Simulation summary

crystal; space group; system; method; remark; result
Cu2ZrTe3; C2/m, #12; -; r²SCAN+rVV10; -; "calculated density 6.70 g/cm³; E_hull (compound itself excluded from the hull) -35 meV/atom; crystal binding energy relative to isolated atoms 4.22 eV/atom"
Li2BaSrGa2N4; P21; -; r2SCAN; -; "calculated density 5.12 g/cm³; E_hull (compound itself excluded from the hull) 43 meV/atom; crystal binding energy relative to isolated atoms 3.86 eV/atom"
Pt4Ge; P4/nmm, #129; -; r2SCAN; -; "calculated density 17.61 g/cm³; E_hull (compound itself excluded from the hull) 4 meV/atom; crystal binding energy relative to isolated atoms 5.57 eV/atom; density of states at the Fermi level 0.85 per eV per atom"
a-Ge14Se36S50 (at.%); -; -; r²SCAN+rVV10; a learned potential made the glass; "mass density (ρ) 3.175 g/cm³; E 12.4 GPa; mean coordination number ⟨r⟩ 2.28; average bond length d_avg 2.244 Å; formation energy E_f -0.0458 eV/atom"
a-(SiO2)0.84(Ta2O5)0.105(TiO2)0.055; -; -; a learned potential; -; "mass density (ρ) 3.133 g/cm³; atom density 63.741 atoms/nm³; mean cation coordination number 4.223"
La4PdSn; P21/m, #11; -; r2SCAN; -; calculated density 7.04 g/cm³
Mg2Hf5Zr3Zn2; Imm2, #44; -; PBEsol; -; "calculated density 8.983 g/cm³; average nearest-neighbor distance ⟨dNN⟩ 2.974 Å; unit cell dimension a 4.457 Å; lattice parameter b 4.460 Å; lattice parameter c 25.02 Å; average distance between Zr and its 12 nearest neighbours 3.073 Å"
Sr4Bi6O19; I23; -; r2SCAN; -; "calculated density 6.91 g/cm³; E_hull (compound itself excluded from the hull) 66 meV/atom; crystal binding energy relative to isolated atoms 4.17 eV/atom"
Sr4CrV3O12; Cmmm, #65; -; r²SCAN+U; -; "calculated density 5.45 g/cm³; E_hull (compound itself excluded from the hull) 23 meV/atom"
Ir4CoPtNi2; P-4m2; 1 + 1 superlattice; r2SCAN; -; "calculated density 18.25 g/cm³; average nearest-neighbor distance ⟨dNN⟩ 2.605 Å; unit cell dimension a 3.712 Å; lattice parameter c 7.529 Å; average distance between Co and its 12 nearest neighbours 2.608 Å; average distance between Pt and its 12 nearest neighbours 2.667 Å"
amorphous Si90Zr10 oxynitride with 76% N; -; -; r²SCAN+rVV10; a learned potential made the glass; mass density (ρ) 3.26 g/cm³
a-(Al2O3)0.299(GeO2)0.312(MgO)0.247(SiO2)0.143; -; -; r²SCAN+rVV10; a learned potential made the glass; "mass density (ρ) 3.444 g/cm³; E 110.548 GPa; mean cation coordination number 4.491; average bond length d_avg 1.826 Å; formation energy E_f -2.738 eV/atom"
MnGeBO5; Pnnm, #58; -; r²SCAN+U; -; "calculated density 4.36 g/cm³; E_hull (compound itself excluded from the hull) 49 meV/atom"
TiIn2; I41/amd, #141; -; r2SCAN; -; "calculated density 7.60 g/cm³; E_hull (compound itself excluded from the hull) 86 meV/atom; crystal binding energy relative to isolated atoms 3.33 eV/atom; density of states at the Fermi level 0.38 per eV per atom"
CrFeGe; Pbcm, #57; -; r2SCAN; -; "calculated density 7.29 g/cm³; E_hull (compound itself excluded from the hull) 81 meV/atom; crystal binding energy relative to isolated atoms 3.97 eV/atom; density of states at the Fermi level 0.35 per eV per atom"
amorphous La72Al28 oxide; -; -; r²SCAN+rVV10; a learned potential made the glass; mass density (ρ) 5.59 g/cm³
SrCuSeF; P4/nmm, #129; -; r2SCAN; -; "calculated density 5.70 g/cm³; E_hull (compound itself excluded from the hull) -14 meV/atom; crystal binding energy relative to isolated atoms 4.53 eV/atom"
Mg2Si3Te4S4; I-42m, #121; -; r²SCAN+rVV10; -; "calculated density 3.04 g/cm³; E_hull (compound itself excluded from the hull) 132 meV/atom; crystal binding energy relative to isolated atoms 3.72 eV/atom"
amorphous Ga12Se74Te14; -; -; r²SCAN+rVV10; a learned potential made the glass; "mass density (ρ) 4.658 g/cm³; E 16.945 GPa; mean coordination number ⟨r⟩ 2.373; average bond length d_avg 2.451 Å; formation energy E_f -0.105 eV/atom"
Fe2Ti2O7; C2/m, #12; -; r²SCAN+U; -; "calculated density 3.92 g/cm³; E_hull (compound itself excluded from the hull) 91 meV/atom"
amorphous Hf48Ti22La20Ba10 oxide; -; -; r²SCAN+rVV10; a learned potential made the glass; mass density (ρ) 7.02 g/cm³
KRhGa2; P4/nmm, #129; -; r²SCAN+rVV10; -; "calculated density 4.38 g/cm³; E_hull (compound itself excluded from the hull) 201 meV/atom; crystal binding energy relative to isolated atoms 3.47 eV/atom; density of states at the Fermi level 0.38 per eV per atom"
FeNi2Ag; P4/mmm; -; PBEsol; -; "calculated density 9.590 g/cm³; average nearest-neighbor distance ⟨dNN⟩ 2.481 Å; unit cell dimension a 2.626 Å; lattice parameter c 7.056 Å; average distance from the Ni site to its 12 nearest neighbors 2.586 Å"
amorphous Zn63Sn26In11 oxide; -; -; r²SCAN+rVV10; a learned potential made the glass; mass density (ρ) 6.10 g/cm³